First-principles data

Hf5Ga3S (P63/mcm, hexagonal) by r²SCAN => cell volume per atom 18.4 Å3/atom